DFT results

a film of Nb2AlC(0001) on Mg4Ta2O9(0001) was studied in r2SCAN+rVV10 with HSE06 band edges (remark: this method failed a lab check: a barrier's change between two metals on one substrate), where its electron barrier equals 0.806 eV and its hole barrier equals 5.08 eV. ZnCd3Te3S [Pmm2] was studied in DFT-HSE06 (remark: without LO-TO splitting), where its highest zone-center phonon frequency equals 255 cm-1. The (010) facet of barium copper phosphide (BaCu2P4) [Fddd] (7.5 Å thick film) was studied in r2SCAN+SOC (remark: doubtful: it includes the strain energy of another functional's geometry), where its surface energy equals 0.79 J/m2. Within HSE06 + spin-orbit coupling, CB electrons in indium gallium tin fluoride (InGaSnF6) [P3m1] is found to have a Seebeck coefficient at 900 K (doping 1e+18 per cm³) of -642 μV/K, a Seebeck coefficient at 900 K (doping 1e+19 per cm³) of -445 μV/K, a Seebeck coefficient at 900 K (doping 1e+20 per cm³) of -258 μV/K and a Seebeck coefficient at 900 K (doping 1e+21 per cm³) of -117 μV/K. tantalum molybdenum chromium carbide (TaMoCrC) [P4/nmm] was studied in DFT-r2SCAN, where its volume equals 13.1 Å³/atom. trigonal Te [P3121] was studied in PBE0, where its theoretical least direct gap equals 1.85 eV. Experimentally, it has a band gap of 0.33 eV (0 K, direct). lead samarium indium bromide (PbSmInBr6) [P-31c] was studied in r2SCAN+rVV10, where its electron density of states mass equals 5.2 m_e, its effective density of conduction states at 300 K equals 3e+20 per cm³, its distance to the next conduction band equals 0.00 eV, its hole mass equals 1.4 m_e, its hole density of states mass equals 1.5 m_e and its effective density of valence states at 300 K equals 4.6e+19 per cm³. niobium tungsten molybdenum sulfide (NbWMoS6) [P3m1] was studied in PBEsol+DMFT, where its largest lasting moment of a d shell in the paramagnet equals 0.191 μB, its largest instantaneous moment of a d shell equals 1.735 μB and its mass enhancement of the quasiparticles equals 1.118.